Simulation summary

Calculations on Rb2NpCl4F2 (C2/m, #12) with r2SCAN+rVV10 yield an energy above hull of 16 meV/atom, a cohesive energy of 4.29 eV/atom and a density of 4.15 g/cm³.